formula; method; remark; result
amorphous Zr63Si31Hf6 oxide; r2SCAN+rVV10; a learned potential made the glass; "average Z*(Hf) 4.85 e; average Z*(O) -2.25 e; average Z*(Si) 3.54 e; average Z*(Zr) 4.98 e"
amorphous GeSeS (atomic ratio Ge:Se:S = 22:13:65); r2SCAN+rVV10; a learned potential made the glass; "average Z*(Ge) 2.42 e; average Z*(S) -0.74 e; average Z*(Se) -0.37 e"
amorphous Si–Al–O–N (38 at.% Si, 2.9 at.% Al, 16.5 at.% O and 42.6 at.% N); r2SCAN+rVV10; a learned potential made the glass; "average Z*(Al) 2.76 e; average Z*(N) -2.34 e; average Z*(O) -1.99 e; average Z*(Si) 3.28 e"
amorphous Si73Al27 oxynitride with 21% N; r2SCAN+rVV10; a learned potential made the glass; "average Z*(Al) 2.70 e; average Z*(N) -2.07 e; average Z*(O) -1.75 e; average Z*(Si) 3.20 e"
amorphous SbTeSe (atomic ratio Sb:Te:Se = 5:8:87); r2SCAN+rVV10; a learned potential made the glass; "average Z*(Sb) 2.67 e; average Z*(Se) -0.23 e; average Z*(Te) 1.09 e"
amorphous Zr–La–Al–Si–O (13.6 at.% Zr, 11.4 at.% La, 9.2 at.% Al, 2.6 at.% Si and 63.2 at.% O); r2SCAN+rVV10; a learned potential made the glass; "average Z*(Al) 2.83 e; average Z*(La) 4.15 e; average Z*(O) -2.34 e; average Z*(Si) 3.32 e; average Z*(Zr) 4.83 e"
amorphous Hf–Y–Al–O–N (24.6 at.% Hf, 12.3 at.% Y, 4.1 at.% Al, 29.5 at.% O and 29.5 at.% N); r2SCAN+rVV10; a learned potential made the glass; "average Z*(Al) 2.80 e; average Z*(Hf) 4.61 e; average Z*(N) -3.20 e; average Z*(O) -2.64 e; average Z*(Y) 3.84 e"
amorphous In89W11 oxide; r2SCAN+rVV10; a learned potential made the glass; "average Z*(In) 3.33 e; average Z*(O) -2.18 e; average Z*(W) 6.08 e"